Simulation summary

According to r2SCAN, ScRh<sub>4</sub>Sn<sub>3</sub> (I4/mmm, No. 139) has a DOS at the Fermi level (SOC included) of 0.52 per eV per atom.
At the r2SCAN level, Zr4NiIr (I422) shows a DOS at the Fermi level (SOC included) of 1.20 per eV per atom and a cohesive energy E<sub>c</sub> including the spin-orbit interaction of 6.07 eV/atom.
At the r2SCAN level, Zr5BiAs2 (I4/mcm) shows a DOS at the Fermi level (SOC included) of 0.50 per eV per atom.
According to r2SCAN, Zr<sub>5</sub>TaSi<sub>4</sub> (P4/m, No. 83) has a DOS at the Fermi level (SOC included) of 0.58 per eV per atom and a cohesive energy E<sub>c</sub> including the spin-orbit interaction of 6.30 eV/atom.
According to r2SCAN, Sr<sub>2</sub>Ca<sub>2</sub>Bi<sub>2</sub>Cu<sub>3</sub>O<sub>10</sub> (I4/mmm, No. 139) has a DOS at the Fermi level (SOC included) of 0.11 per eV per atom.
According to r²SCAN+rVV10, ScGeTe<sub>4</sub> (Cmc2<sub>1</sub>, No. 36) has a DOS at the Fermi level (SOC included) of 0.30 per eV per atom.
According to r2SCAN, CaPd<sub>3</sub>Au<sub>2</sub> (P6/mmm, No. 191) has a DOS at the Fermi level (SOC included) of 0.48 per eV per atom.
At the r2SCAN level, Mn<sub>2</sub>Co<sub>5</sub>SnB<sub>2</sub> (P4/mbm, No. 127) shows a DOS at the Fermi level (SOC included) of 0.50 per eV per atom.
At the r²SCAN+rVV10 level, SnTeSe<sub>4</sub> (P2/m, No. 10) shows a DOS at the Fermi level (SOC included) of 0.04 per eV per atom.
At the r2SCAN level, Fe5CoPt4 (Pmmm) shows a DOS at the Fermi level (SOC included) of 0.61 per eV per atom and a cohesive energy E<sub>c</sub> including the spin-orbit interaction of 5.08 eV/atom.
At the r2SCAN level, Mg<sub>6</sub>Ir<sub>11</sub>B<sub>5</sub> (Pmm2, No. 25) shows a DOS at the Fermi level (SOC included) of 0.26 per eV per atom and a cohesive energy E<sub>c</sub> including the spin-orbit interaction of 5.55 eV/atom.
At the r2SCAN level, BaPd<sub>4</sub>Sn<sub>12</sub> (Im-3, No. 204) shows a DOS at the Fermi level (SOC included) of 0.43 per eV per atom.
At the r2SCAN level, PaTi<sub>4</sub>S<sub>8</sub> (R-3m, No. 166) shows a DOS at the Fermi level (SOC included) of 0.36 per eV per atom.
At the r2SCAN level, Zr<sub>4</sub>IrPt (P4/mcc, No. 124) shows a DOS at the Fermi level (SOC included) of 1.11 per eV per atom and a cohesive energy E<sub>c</sub> including the spin-orbit interaction of 6.42 eV/atom.
According to r²SCAN+rVV10, BaRh<sub>2</sub>Sb (R-3m, No. 166) has a DOS at the Fermi level (SOC included) of 0.42 per eV per atom.
At the r²SCAN+rVV10 level, RbMnTe<sub>2</sub> (I-4m2, No. 119) shows a DOS at the Fermi level (SOC included) of 0.40 per eV per atom.